First-principles data

- hexagonal close-packed molybdenum: spline MEAM (force field) cell volume V 30.59 Å³, number of atoms in the cell 2
- Mg14NbZn (Amm2): r2SCAN volume of the conventional unit cell (Z = 2) 682.2 Å³, volume per atom 21.32 Å³
- MgYPt2 (Fm-3m): SevenNet-l3i5 (machine-learned potential) unit cell volume (16 atoms) 307.3 Å³
- Ge2TeS2Se (Cm): vdW-DF3-opt1 unit cell volume 342.2 Å³, number of atoms in the cell 12